Simulation summary

compound	space group	system	theory	lowest q = 0 optical phonon frequency ν_opt (minus sign if imaginary) [cm-1]
NiCu2In4	R-3m	+2% biaxial strain in the (0001) plane	r²SCAN	68.09